With DFT-r2SCAN, we obtain for monoclinic Hg3TeS2 (space group Cc) an e-ph coupling parameter for 0.05 doped holes per atom using the r²SCAN functional of 0.215, a r2SCAN logarithmically averaged phonon energy ħω_log at a doping of 0.05 holes per atom of 5.6 meV, an anisotropic Tc at a doping of 0.05 holes per atom (r2SCAN) of 0.0 K and a r2SCAN Tc for p-type doping of 0.05 holes per atom of 0.0 K.